Formula & Space group & Theory & Result \\
\hline
Mn2CoAl2B2 & Cmmm & PBEsol & unit cell volume 133.6 Å³; number of formula units Z 2; volume per atom 9.545 Å³ \\
lithium titanium selenide LiTi$_3$Se$_6$ & No. 164 & PBE+D3(BJ) & unit cell volume (10 atoms) 193.6 Å³ \\